First-principles data

compound, symmetry, functional, result
ZnCuP, C2, r2SCAN, interband ε2 (0.5 eV) 0.01; interband ε2 (0.75 eV) 0.02; interband ε2 (1 eV) 0.44; interband ε2 (1.25 eV) 1.4; interband ε2 (1.5 eV) 4.5; interband ε2 (2 eV) 12
Al2Ga8Zn, P4/mmm, r2SCAN, interband ε2 (3 eV) 4.7; interband ε2 (5 eV) 0.87
Be5Rh6As, Cmmm, r2SCAN, interband ε2 (3 eV) 15; interband ε2 (5 eV) 6.2
AlAg6, C2/m, r2SCAN, interband ε2 (0.5 eV) 89; interband ε2 (0.75 eV) 31; interband ε2 (1 eV) 18; interband ε2 (1.25 eV) 9.0; interband ε2 (1.5 eV) 5.5; interband ε2 (2 eV) 2.6
V5B2S, I4/mcm, r2SCAN, interband ε2 (0.5 eV) 68; interband ε2 (0.75 eV) 48; interband ε2 (1 eV) 37; interband ε2 (1.25 eV) 32; interband ε2 (1.5 eV) 27; interband ε2 (2 eV) 24
Sn3Y5Ge, P63/mcm, r2SCAN, interband ε2 (3 eV) 9.9; interband ε2 (5 eV) 9.8
NiMnCaP2, I-4m2, r2SCAN, interband ε2 (0.5 eV) 26; interband ε2 (0.75 eV) 23; interband ε2 (1 eV) 18; interband ε2 (1.25 eV) 21; interband ε2 (1.5 eV) 17; interband ε2 (2 eV) 12
HfS, P63/mmc, r2SCAN, interband ε2 (3 eV) 13; interband ε2 (5 eV) 7.2
RhPt3Al2, Pmc21, r2SCAN, interband ε2 (0.5 eV) 78; interband ε2 (0.75 eV) 45; interband ε2 (1 eV) 44; interband ε2 (1.25 eV) 30; interband ε2 (1.5 eV) 31; interband ε2 (2 eV) 24
VSi, P213, r2SCAN, interband ε2 (3 eV) 14; interband ε2 (5 eV) 9.9
Pd5Sr4P5, Cmcm, r2SCAN, interband ε2 (3 eV) 6.7; interband ε2 (5 eV) 5.6
LaY2Pd2AgIn3, Amm2, r2SCAN, interband ε2 (0.5 eV) 39; interband ε2 (0.75 eV) 23; interband ε2 (1 eV) 29; interband ε2 (1.25 eV) 37; interband ε2 (1.5 eV) 28; interband ε2 (2 eV) 20
AuSi, Cmcm, r2SCAN, interband ε2 (0.5 eV) 4.3; interband ε2 (0.75 eV) 6.3; interband ε2 (1 eV) 13; interband ε2 (1.25 eV) 13; interband ε2 (1.5 eV) 16; interband ε2 (2 eV) 16
Rb, I41/amd, r2SCAN, interband ε2 (3 eV) 0.10; interband ε2 (5 eV) 0.17
CoFeTi6, I4/mmm, r2SCAN, interband ε2 (0.5 eV) 56; interband ε2 (0.75 eV) 49; interband ε2 (1 eV) 38; interband ε2 (1.25 eV) 31; interband ε2 (1.5 eV) 25; interband ε2 (2 eV) 23
Ta2CuZn, P4mm, r2SCAN, interband ε2 (3 eV) 16; interband ε2 (5 eV) 15
SnPtTa6, Pm-3, r2SCAN, interband ε2 (3 eV) 18; interband ε2 (5 eV) 12
ordered Hf0.5Zr0.5Pt3, P4/mmm, r2SCAN, interband ε2 (3 eV) 31; interband ε2 (5 eV) 10
BaSr2In6, P6/mmm, r2SCAN, interband ε2 (3 eV) 12; interband ε2 (5 eV) 5.8
BaSrIn2Sn2, P63/mmc, r2SCAN, interband ε2 (3 eV) 13; interband ε2 (5 eV) 6.2
Ca2Y2Pd3, R-3m, r2SCAN, interband ε2 (0.5 eV) 58; interband ε2 (0.75 eV) 55; interband ε2 (1 eV) 37; interband ε2 (1.25 eV) 21; interband ε2 (1.5 eV) 16; interband ε2 (2 eV) 12
ordered Ba0.5Ca0.5Ge2, Immm, r2SCAN, interband ε2 (3 eV) 13; interband ε2 (5 eV) 7.3
Cu2EuSi2, I4/mmm, r2SCAN, interband ε2 (0.5 eV) 71; interband ε2 (0.75 eV) 60; interband ε2 (1 eV) 24; interband ε2 (1.25 eV) 14; interband ε2 (1.5 eV) 11; interband ε2 (2 eV) 12
VFe5Al4, P4/mmm, r2SCAN, interband ε2 (3 eV) 20; interband ε2 (5 eV) 11
Zr6Rh5Zn, Immm, r2SCAN, interband ε2 (3 eV) 12; interband ε2 (5 eV) 13
CuPtPdRh, P4mm, r2SCAN, interband ε2 (3 eV) 13; interband ε2 (5 eV) 4.9
ScBi3O7, C2221, r2SCAN, interband ε2 (3 eV) 1.7; interband ε2 (5 eV) 4.9
NiCaGe, I41md, r2SCAN, interband ε2 (0.5 eV) 63; interband ε2 (0.75 eV) 52; interband ε2 (1 eV) 37; interband ε2 (1.25 eV) 24; interband ε2 (1.5 eV) 17; interband ε2 (2 eV) 11
SnTiCo2, P63/mmc, r2SCAN, interband ε2 (0.5 eV) 6.5; interband ε2 (0.75 eV) 7.2; interband ε2 (1 eV) 27; interband ε2 (1.25 eV) 28; interband ε2 (1.5 eV) 33; interband ε2 (2 eV) 26
Y2La2Si2O, I4/mmm, r2SCAN, interband ε2 (0.5 eV) 28; interband ε2 (0.75 eV) 18; interband ε2 (1 eV) 16; interband ε2 (1.25 eV) 14; interband ε2 (1.5 eV) 16; interband ε2 (2 eV) 14
In2PdLi, Fm-3m, r2SCAN, interband ε2 (0.5 eV) 45; interband ε2 (0.75 eV) 23; interband ε2 (1 eV) 14; interband ε2 (1.25 eV) 11; interband ε2 (1.5 eV) 11; interband ε2 (2 eV) 21
ZnMn2Cr, P4/mmm, r2SCAN, interband ε2 (0.5 eV) 28; interband ε2 (0.75 eV) 22; interband ε2 (1 eV) 28; interband ε2 (1.25 eV) 23; interband ε2 (1.5 eV) 21; interband ε2 (2 eV) 14